Calculated properties

Compound, Method, Net magnetic moment per formula unit [μB]
Na3As-type Na3P, r2SCAN, 0.00